- YBiO3 [#161]: HSEsol net magnetic moment per formula unit 0.00 μB
- PtCoAl [#156]: GGA-PBE (remark: another spin order may be lower) net moment 0.74 μB/formula unit
- KZnP [#194]: r²SCAN+rVV10 total spin moment per formula unit 0.00 μB
- AgCu2PS4 [#31]: HSE06 magnetic moment 0.00 μB/formula unit
- FeRhPdPt [#119]: r²SCAN total magnetic moment per formula unit 5.19 μB
- Ca3ZnCoO6 [R-3c]: r²SCAN+U net moment 0.00 μB per formula unit
- Mn2CoAl3 [#123]: r²SCAN+SOC (remark: other calculations of this phase find no net moment) net magnetic moment 5.23 μB per formula unit
- Pd2Ni [#164]: WC (remark: other calculations of this phase find no net moment) total magnetic moment 1.55 μB/formula unit